r2SCAN run on cubic Zr7Bi in Fm-3m, no. 225 finished: field gradient Vzz (Bi) = 0.00 ×10²¹ V/m²